Calculated properties

* tetragonal Y2NiIr3Ge4 [P-4m2, no. 115]: r2SCAN DOS at the Fermi level 0.45 per eV per atom
* cubic La3Al [Pm-3m, no. 221]: r2SCAN DOS at the Fermi level 1.45 per eV per atom
* orthorhombic La6Zn5Sn [Cmmm, no. 65]: r2SCAN DOS at the Fermi level 1.12 per eV per atom
* tetragonal Mg5IrAg4 [P4/mmm, no. 123]: r2SCAN DOS at the Fermi level 0.29 per eV per atom
* rhombohedral NbRuTe [R-3m, no. 166]: r2SCAN+rVV10 DOS at the Fermi level 0.62 per eV per atom
* cubic Zr7Bi [Fm-3m, no. 225]: r2SCAN DOS at the Fermi level 1.28 per eV per atom
* tetragonal BaAuSnGe2 [I4mm, no. 107]: r2SCAN DOS at the Fermi level 0.24 per eV per atom
* orthorhombic Y3RhPt2GaSn2 [Amm2, no. 38]: r2SCAN DOS at the Fermi level 0.46 per eV per atom